[r2SCAN] La₂Pt₄In₃ (space group Cmce, No. 64): bulk modulus B0 = 115 GPa
[r²SCAN+U] LiWO₃ (space group C2/m, No. 12): total magnetic moment per atom = 0.00 μ_B/atom
[HSE06] CaMg₉Si₁₀As₂₀ (space group P2₁, No. 4): computed SOC-corrected band gap = 2.04 eV
[r²SCAN+rVV10 with HSE06 band edges] film of trigonal SiO₂(101̄0) on rhombohedral MgB₉N(0001): valence-band offset (SiO₂ minus MgB₉N) = -3.68 eV, conduction-band offset (SiO₂ minus MgB₉N) = 1.83 eV
[r2SCAN] 4H-silicon carbide (space group P6₃mc, No. 186), Be_Si–P_C center: trap level Et − Ev (+1/0) = -0.05 eV, trap level Et − Ev (0/-1) = 0.44 eV
[r2SCAN] Au4SnBi (space group F-43m): bulk modulus B0 = 105 GPa
[HSE06] silicon, B_Si–Zn_Si center: trap level Et − Ev (0/-1) = 0.23 eV, trap depth Ec − Et (0/-1) = 0.91 eV, trap level Et − Ev (-1/-2) = 0.82 eV, trap depth Ec − Et (-1/-2) = 0.33 eV
[HSE06] Na2CdPtO4 (space group P2/m): computed VBM–CBM gap = 2.23 eV
[r2SCAN] Y₃Mg₃Ag₂Ga (space group P6̄2m, No. 189): (ρλ)_max (worst transport axis) = 26.5 ×10⁻¹⁶ Ω m²
[r2SCAN] ScNi₆B₄ (space group I4̄2m, No. 121): plasma energy ħω_p = 2.53 eV, root-mean-square Fermi velocity = 2.25 ×10⁵ m/s, ρ·λ = 19.4 ×10⁻¹⁶ Ω m², plasma frequency along the direction where it is lowest = 1.77 eV, maximum Drude plasma frequency = 2.84 eV, ρ0λ along the best axis = 15.7 ×10⁻¹⁶ Ω m²
[r²SCAN+rVV10] rhombohedral CaCO₃(101̄1)/α-BiNbO₄(010), lattice match 2: work of interfacial separation = 0.761 J/m2, shortest interatomic distance across the interface = 2.37 Å, interface dipole = 0.347 eV
[PET-OMat-S (machine-learned potential)] SrNiPdSi (space group P6̄m2, No. 187): bulk modulus B0 = 68 GPa
[evGW0] Mg2SeS (space group P-6m2): computed VBM–CBM gap = 4.64 eV
[r2SCAN] BaSrCuGe₂Si (space group Fmmm, No. 69): average interband dielectric loss factor ε″ over the 800–2500 nm band = 13
[r2SCAN] BiIrO4 (space group P21/c): ρ = 10.18 g/cc, decomposition energy ΔEd (compound minus competing phases) = 29 meV atom⁻¹, atomization energy per atom = 4.45 eV per atom, D(EF) = 0.43 per eV per atom
[r²SCAN shifted to the HSE06 gap] Mg2NiH4 (space group C2/c): computed energy difference ΔE (absorption onset minus band gap) = 0.27 eV, threshold energy for direct absorption of 10 per micrometer = 3.19 eV, direct optical absorption coefficient α at λ = 589 nm = 0.00 per μm, ideal solar conversion efficiency of a 0.5 micron thick PV cell without phonon-assisted absorption = 6.8 %
[r2SCAN] Mg₂Y₃Al (space group P3̄m1, No. 164): unit cell dimension a = 5.276 Å, cell length c = 6.472 Å
[r²SCAN+rVV10 with HSE06 band edges] paraguanajuatite (bismuth selenide), V_Se defect, growth environment most conducive to this defect, lattice site 6c (0, 0, 0.21) (remark: further charges may be stable): formation energy with the Fermi level at midgap = 0.80 eV
[r2SCAN] VCr₂Ni₉ (space group P4/mmm, No. 123): L* (CIELAB colour) = 85, CIELAB a* (+ red, − green) = 0.00, b* = -2, C* = 2
[r2SCAN] Ca₅Ga₃ (space group I4/mcm, No. 140): vibrational contribution to the free energy at 50 K = 23 meV atom⁻¹, vibrational contribution to the free energy at 100 K = 17 meV atom⁻¹, vibrational contribution to the free energy at 200 K = -7 meV atom⁻¹, vibrational contribution to the free energy at 298 K = -42 meV atom⁻¹, vibrational contribution to the free energy at 600 K = -196 meV atom⁻¹, vibrational contribution to the free energy at 1000 K = -459 meV atom⁻¹
[r²SCAN with spin–orbit coupling] NaY₂AgS₄ (space group Imma, No. 74): energy separation of the spin-split valence bands = 0.00 meV, valence-band spin-splitting coefficient α = 0.00 eV Å, spin splitting ΔCB = 0.00 meV, conduction-band spin-splitting coefficient α = 0.00 eV Å
[r2SCAN] Pd₂In₂O₇ (space group Fd3̄m, No. 227), T = 300 K: 3rd-order/2nd-order force ratio in percent for thermal displacements with classical statistics = 12, percentage of the inverse lifetime of heat-carrying phonons due to four-phonon collisions = 6, tunnelling contribution as a percentage of thermal conductivity = 5
[r2SCAN] Zr4Cu (space group I4/m): Zr 4d orbital occupancy per atom = 3.1, occupied Zr 4d band center relative to the Fermi level = -1.45 eV, Cu 3d orbital occupancy per atom = 9.7, occupied Cu 3d band center relative to the Fermi level = -3.48 eV
[r2SCAN] Fe3GaSi2 (space group P-3m1): formation energy = -0.12 eV per atom
[r2SCAN] Pd₉Zn₂Bi (space group P4/mmm, No. 123): shear modulus μ = 36.7 GPa, Young's modulus E = 102 GPa, Poisson's ratio σ = 0.39, ρ = 11.6 g/cc, inverse volume compressibility = 159 GPa, universal anisotropy index (5G_V/GR + KV/KR − 6) = 1.9
[HSE06] SrCa3O4 (space group Pm-3m), +2% biaxial strain in the (001) plane: computed VBM–CBM gap = 4.87 eV
[r2SCAN] Na₃PdO₄ (space group P2/c, No. 13): Pd 4d partial density of states at the Fermi level per eV per Pd atom = 1.01, O 2p partial density of states at the Fermi level per eV per O atom = 0.76
[r2SCAN] SrSm₂Al₂O₇ (space group I4/mmm, No. 139): elastic constant C11 = 319 GPa, elastic constant C12 = 108 GPa, elastic constant C13 = 140 GPa, elastic constant C33 = 285 GPa, elastic constant C44 = 133 GPa, elastic constant C66 = 143 GPa
[r2SCAN] Ca2BiI (space group R-3m): volume per atom = 36.0 Å^3/atom
[HSE06] Zr₂Al₂O₇ glass, Cᵢ defect, arithmetic mean over sites (remark: this method failed its lab check; a learned potential made the glass): trap level Et − Ev (+4/+3) = 3.64 eV, trap depth Ec − Et (+4/+3) = 1.63 eV, trap level Et − Ev (+3/+2) = 1.89 eV, trap depth Ec − Et (+3/+2) = 3.38 eV, trap level Et − Ev (+2/+1) = 3.54 eV, trap depth Ec − Et (+2/+1) = 1.74 eV
[r2SCAN] ScHfRh2 (space group P4/mmm): nearest-neighbour bond length d(Hf–Rh) = 2.80 Å, nearest-neighbour bond length d(Sc–Rh) = 2.80 Å
[r2SCAN] Yb2In3Ga (space group P3m1): plasma energy ħω_p = 2.39 eV, root-mean-square Fermi velocity = 4.39 ×10⁵ m/s, ρ·λ = 40.1 ×10⁻¹⁶ Ω m², plasma frequency along the direction where it is lowest = 1.64 eV, maximum Drude plasma frequency = 2.68 eV, ρ0λ along the best axis = 32.9 ×10⁻¹⁶ Ω m²